Calculations on orthorhombic Cu2MgSiS4 [Pmn21] with r2SCAN yield a cohesive energy of 4.09 eV per atom.